Calculated properties

Ir2PtNi intermetallic [No. 119], (001)-plane biaxial strain: +1.5%, cell clamped out of plane | r²SCAN | frequency of the lowest Γ-point optical mode (negative values denote imaginary frequencies): 130.4 cm-1
Li2BeSiSe4 [No. 82] | HSE | computed Eg^dir: 3.58 eV | computed Eg (with SOC): 3.51 eV
K2HfF4BrCl [No. 8] | DFT-LDA | computed E_gap: 5.07 eV
LaSn5 intermetallic [No. 71] | r²SCAN | dNN(Sn–Sn): 2.96 angstrom | distance between the nearest lanthanum and tin atoms: 3.44 angstrom
sodium chromium fluoride Na3Cr4F12 [No. 148] | r²SCAN+U | me* (∥ ab): 3.6 m_0 | c-axis electron effective mass: 3.8 m_0
omega-phase zirconium | r²SCAN | rms displacement of Zr along c at 298 K: 0.076 angstrom | root mean square atomic displacement (Zr, ⊥ c, 298 K): 0.085 angstrom
Mg3Cu4Al2 [C2/m] | r²SCAN | hyperbolic bandwidth: 0.00 eV | mean imaginary dielectric constant ε₂ due to interband transitions at wavelengths of 800 to 2500 nm: 50
Y6CO2N3 [No. 12] | r²SCAN | stiffness coefficient c44: 118 GPa | stiffness coefficient c55: 119 GPa | stiffness coefficient c66: 115 GPa | stiffness coefficient c15: -3.4 GPa | stiffness coefficient c25: 4.5 GPa | stiffness coefficient c35: 1.2 GPa
La2NiIrGa intermetallic [No. 129] | r²SCAN | unscreened free-carrier plasma energy ħω_p: 3.12 eV | lowest bare plasma energy over all polarisations: 1.77 eV | lowest bulk plasmon energy: 11.20 eV | localized surface plasmon resonance quality factor −ε1/ε2 at 633 nm: 0.07 | solar absorptance at zero transmittance: 46 % | daylight transmission at 10 nm thickness: 25 %
yttrium gold germanide YAu4Ge2 [No. 65] | r²SCAN | dNN(Ge–Ge): 2.41 angstrom | distance between the nearest gold and germanium atoms: 2.52 angstrom | distance between the nearest yttrium and gold atoms: 3.26 angstrom
C4H6N4O4 [No. 148], under an applied pressure of 4 GPa | HSE06+D3(BJ) | computed Eg (direct): 4.220 eV
mercury gallium selenide HgGa2Se3 [No. 12] | DD-r²SCANH with spin-orbit coupling | computed E_gap: 1.99 eV